First-principles data

| Formula | Symmetry | Functional | Average hole effective mass (r2SCAN) [mₑ] | Electron DOS mass [mₑ] | Electron effective mass in the lightest direction [mₑ] | Electron effective mass in the heaviest direction [mₑ] | Vertical energy gap from the conduction band edge to the next band up [eV] | m*_DOS,h [mₑ] |
|---|---|---|---|---|---|---|---|---|
| Li3AgS2 | Ibam | a calculation of effective masses (r2SCAN on HSE06's structure, without spin-orbit coupling) | 0.63 | 0.72 | 0.42 | 0.48 | 0.39 | 0.67 |
| HgAsO₃ | P3̄1m | a calculation of effective masses (r2SCAN on HSE06's structure, without spin-orbit coupling) | 0.80 | 0.23 | 0.15 | 0.30 | 3.93 | 1.65 |